| formula | symmetry | theory | result |
|---|---|---|---|
| Tl2HgS2 | P-1 | r2SCAN | unit-cell volume 147.6 Å³; number of formula units Z 1 |
| LaMg₅Ni | Cmcm | r2SCAN | unit-cell volume 625.2 Å³; number of atoms in the cell 28 |